DFT results

As₅Na₂S₉Tl (P1, triclinic)
functional: r2SCAN+rVV10
density: 3.63 g/cm³
energy above competing phases: 38 meV/atom
cohesive energy: 3.23 eV/atom

Pb3FeAs8O24 (P-31m)
functional: r2SCAN+U+rVV10
density: 6.37 g/cm³
energy above competing phases: 36 meV/atom